{"compound": "Pd2CoTe2", "space_group": "Ibam", "method": "PBEsol with the coupling to phonons", "electronic heat capacity coefficient γel [mJ/(mol K²)]": 4.84}
{"compound": "RuHoB2", "space_group": "Pnma", "method": "PBEsol with the coupling to phonons", "electronic heat capacity coefficient γel [mJ/(mol K²)]": 13.32}